DFT results

tetragonal Rb2I3BrF2 [I4mm, No. 107] / PBEsol (remark: doubtful) / static permittivity: 11.6